Calculated properties

LiCd$_{2}$GaTe$_{4}$ [I$\bar{4}$2m] was studied in AM05, where its volume of the conventional unit cell equals 513.9 Å³, its number of atoms in the cell equals 16 and its volume per atom equals 32.12 Å³.
chromium(III) fluoride [R$\bar{3}$c] was studied in revTPSS, where its volume of the conventional unit cell (hexagonal axes) equals 295.0 Å³, its number of atoms in the cell equals 24 and its volume per atom equals 12.29 Å³.
GaAlN2 [C2/m] was studied in r²SCAN, where its volume of the conventional unit cell (16 atoms) equals 141.3 Å³ and its volume per atom equals 8.832 Å³.
Within GGA-PBE, Al$_{3}$InSb$_{3}$N [R3m] is found to have a volume of the conventional unit cell (hexagonal axes) of 602.2 Å³, a number of atoms in the cell of 24 and a volume per atom of 25.09 Å³.
Within r²SCAN, SnGe3Te4 [Cm] is found to have a volume of the conventional unit cell of 467.6 Å³ and a number of formula units Z of 2.
Within rev-vdW-DF2, FePS3 [C2/m] (remark: not the ground state) is found to have a volume of the conventional unit cell (20 atoms) of 376.0 Å³ and a volume per atom of 18.80 Å³.
TaNbCN [P3m1] was studied in GGA-PBEsol, where its volume of the conventional unit cell (4 atoms) equals 43.81 Å³.
Within PET-OMat-S (machine-learned potential), Rb3KZn2Sn2 [Pm] is found to have a volume of the conventional unit cell of 319.2 Å³ and a number of formula units Z of 1.